Calculated properties

According to r²SCAN, Ni12Ge3Si (P4/mmm, tetragonal) has a volume of the conventional unit cell (16 atoms) of 173.9 Å³.
At the r²SCAN level, MoFe3 (Pm-3n) shows a volume of the conventional unit cell (8 atoms) of 101.3 Å³ and a volume per atom of 12.66 Å³.
According to GGA-PBE, Sc4CN3 (Pm-3m, cubic) has a volume of the conventional unit cell of 94.10 Å³ and a number of formula units Z of 1.
According to r²SCAN, ZrTa3N6 (zirconium tantalum nitride) (P21/m, monoclinic) has a volume of the conventional unit cell (20 atoms) of 205.0 Å³.